We ran r2SCAN on Zr2Co2Al [P4/mbm] and found that its volume is 16.4 Å³ per atom.
When W5TaN6 [P3m1] is calculated with rMS-RPBEl, the volume is 11.9 Å³ per atom.